Simulation summary

r2SCAN0+SOC predicts that MgBi2O4 (space group No. 12) has a unit cell volume of 201.8 Å³, a number of formula units Z of 2 and a volume per atom of 14.42 Å³.
DFT-r2SCAN gives Ti2MoGe2Si4 (space group No. 21) a unit cell volume (Z = 2) of 257.3 Å³.
DFT-r2SCAN gives tin(IV) nitride (space group No. 159) a unit cell volume of 473.3 Å³, a number of atoms in the cell of 28 and a volume per atom of 16.90 Å³.
DFT-PBE predicts that rutile titania has a unit cell volume (6 atoms) of 64.00 Å³ and a volume per atom of 10.67 Å³.
DFT-PBE predicts that Ti3NbSi4 (space group No. 47) has a unit cell volume (8 atoms) of 120.6 Å³.
DFT-r2SCAN predicts that Cu3Zn (space group No. 187) has a unit cell volume (4 atoms) of 47.83 Å³.
MACE-MPA-0 (machine-learned potential) gives PbFeZr2O6 (space group P4/mmm) a unit cell volume (Z = 1) of 145.8 Å³.
PBE0 predicts that RbAsH2 (space group No. 44) has a unit cell volume of 200.9 Å³, a number of formula units Z of 2 and a volume per atom of 25.12 Å³.